First-principles data

When Tl2PdCl6 in #225 is calculated with r²SCAN+rVV10, the entropy of lattice vibrations at 50 K is 81.9 J/(mol K), the entropy of lattice vibrations at 100 K is 170.1 J/(mol K), the entropy of lattice vibrations at 200 K is 293.4 J/(mol K), the entropy of lattice vibrations at 298 K is 375.3 J/(mol K), the entropy of lattice vibrations at 600 K is 527.4 J/(mol K) and the entropy of lattice vibrations at 1000 K is 640.8 J/(mol K).
When MgBeS2 in #122 is calculated with DFT (r2SCAN), the entropy of lattice vibrations at 50 K is 4.0 J/(mol K), the entropy of lattice vibrations at 100 K is 17.6 J/(mol K), the entropy of lattice vibrations at 200 K is 51.6 J/(mol K), the entropy of lattice vibrations at 298 K is 80.8 J/(mol K), the entropy of lattice vibrations at 600 K is 142.8 J/(mol K) and the entropy of lattice vibrations at 1000 K is 192.0 J/(mol K).
When melilite-type Eu2MgSi2O7 is calculated with DFT (r2SCAN), the entropy of lattice vibrations at 50 K is 23 J/(mol K), the entropy of lattice vibrations at 100 K is 71 J/(mol K), the entropy of lattice vibrations at 200 K is 163 J/(mol K), the entropy of lattice vibrations at 298 K is 239 J/(mol K), the entropy of lattice vibrations at 600 K is 408 J/(mol K) and the entropy of lattice vibrations at 1000 K is 550 J/(mol K).
We ran r²SCAN+rVV10 on Na6MnTe4 in #186 and found that its entropy of lattice vibrations at 50 K is 82 J/(mol K), its entropy of lattice vibrations at 100 K is 202 J/(mol K), its entropy of lattice vibrations at 200 K is 367 J/(mol K), its entropy of lattice vibrations at 298 K is 472 J/(mol K), its entropy of lattice vibrations at 600 K is 660 J/(mol K) and its entropy of lattice vibrations at 1000 K is 800 J/(mol K).
We ran r²SCAN+U on MnCrSnO6 in #102 and found that its entropy of lattice vibrations at 50 K is 3.6 J/(mol K), its entropy of lattice vibrations at 100 K is 23.4 J/(mol K), its entropy of lattice vibrations at 200 K is 80.1 J/(mol K), its entropy of lattice vibrations at 298 K is 136.8 J/(mol K), its entropy of lattice vibrations at 600 K is 266.4 J/(mol K) and its entropy of lattice vibrations at 1000 K is 374.4 J/(mol K).
We ran DFT (r2SCAN) on RuAl2 in #70 and found that its entropy of lattice vibrations at 50 K is 2.1 J/(mol K), its entropy of lattice vibrations at 100 K is 12.9 J/(mol K), its entropy of lattice vibrations at 200 K is 41.4 J/(mol K), its entropy of lattice vibrations at 298 K is 65.1 J/(mol K), its entropy of lattice vibrations at 600 K is 113.1 J/(mol K) and its entropy of lattice vibrations at 1000 K is 150.3 J/(mol K).
When Mn(H2PO4)2·2H2O in #14 is calculated with r²SCAN+U+rVV10, the entropy of lattice vibrations at 50 K is 23 J/(mol K), the entropy of lattice vibrations at 100 K is 76 J/(mol K), the entropy of lattice vibrations at 200 K is 178 J/(mol K), the entropy of lattice vibrations at 298 K is 269 J/(mol K), the entropy of lattice vibrations at 600 K is 489 J/(mol K) and the entropy of lattice vibrations at 1000 K is 697 J/(mol K).
We ran DFT (r2SCAN) on K2ZnH4 in #62 and found that its entropy of lattice vibrations at 50 K is 20.3 J/(mol K), its entropy of lattice vibrations at 100 K is 56.7 J/(mol K), its entropy of lattice vibrations at 200 K is 112.0 J/(mol K), its entropy of lattice vibrations at 298 K is 152.6 J/(mol K), its entropy of lattice vibrations at 600 K is 242.2 J/(mol K) and its entropy of lattice vibrations at 1000 K is 319.9 J/(mol K).